First-principles data

formula  space group  theory  result
Co2PdNi6  C2/m  PBEsol+DMFT  electronic specific heat coefficient Cel/T 274.23 mJ/(mol K²)
Ga4O5  C2/m  PET-MAD, harmonic, at constant volume, on a structure that the potential relaxed and DFT didn't  harmonic vibrational heat capacity at T = 298 K using a machine-learning force field (MLFF) 170.1 J/(mol K)
LaFeAl5  P4/mmm  r2SCAN  energy above hull (E_hull) 139 meV/atom; cohesion energy 4.05 eV atom⁻¹; density of states at the Fermi level 0.26 per eV per atom; unrenormalized Sommerfeld coefficient γ0 4.34 mJ/(mol K²); ρ 4.11 g/cc
K3VBr6  R-3c  r2SCAN+U+rVV10  phonon entropy at 50 K 82 J/(mol K); phonon entropy at 100 K 196 J/(mol K); phonon entropy at 200 K 348 J/(mol K); phonon entropy at 298 K 443 J/(mol K); phonon entropy at 600 K 614 J/(mol K); phonon entropy at 1000 K 741 J/(mol K)
Y2Co3Ga5  Ibam  r2SCAN  energy above hull (E_hull) 44 meV/atom; cohesion energy 4.12 eV atom⁻¹; density of states at the Fermi level 0.37 per eV per atom; unrenormalized Sommerfeld coefficient γ0 8.6 mJ/(mol K²); ρ 7.18 g/cc
HfSi2O6  C2/c  r2SCAN  phonon entropy at 50 K 9.0 J/(mol K); phonon entropy at 100 K 32.4 J/(mol K); phonon entropy at 200 K 88.2 J/(mol K); phonon entropy at 298 K 138.6 J/(mol K); phonon entropy at 600 K 258.3 J/(mol K); phonon entropy at 1000 K 361.8 J/(mol K)
Ta3Ni  Pm-3n  PBEsol+DMFT  electronic specific heat coefficient Cel/T 8.060 mJ/(mol K²)
brownmillerite Sr2In2O5  -  a learned potential, harmonic, at constant volume, without any electrons' part, on a structure that the potential relaxed and DFT didn't  harmonic vibrational heat capacity at T = 298 K using a machine-learning force field (MLFF) 186.3 J/(mol K)
La3HfP4  Cmmm  r2SCAN  energy above hull (E_hull) 69 meV/atom; cohesion energy 5.62 eV atom⁻¹; density of states at the Fermi level 0.24 per eV per atom; unrenormalized Sommerfeld coefficient γ0 4.56 mJ/(mol K²); ρ 6.01 g/cc; DFT+SOC formation energy -1.657 eV atom⁻¹
Y2Zn16In  R3m  r2SCAN  energy above hull (E_hull) 11 meV/atom; cohesion energy 2.07 eV atom⁻¹; density of states at the Fermi level 0.18 per eV per atom; unrenormalized Sommerfeld coefficient γ0 8.2 mJ/(mol K²); ρ 7.36 g/cc
In8Ga3Sn4  P-4m2  r2SCAN  energy above hull (E_hull) 98 meV/atom; cohesion energy 2.62 eV atom⁻¹; density of states at the Fermi level 0.42 per eV per atom; unrenormalized Sommerfeld coefficient γ0 14.8 mJ/(mol K²); ρ 6.95 g/cc; DFT+SOC formation energy 0.100 eV atom⁻¹
Mn2CrSi  Fm-3m  r2SCAN  energy above hull (E_hull) 142 meV/atom; cohesion energy 3.77 eV atom⁻¹; density of states at the Fermi level 0.94 per eV per atom; unrenormalized Sommerfeld coefficient γ0 8.80 mJ/(mol K²); ρ 5.83 g/cc